Simulation summary

PBEsol+DMFT predicts that trigonal ordered Mg$_{0.5}$Hg$_{0.5}$MoN$_{2}$ in P$\bar{3}$m1 has a γ$_{el}$ of 3.824 mJ/(mol K²).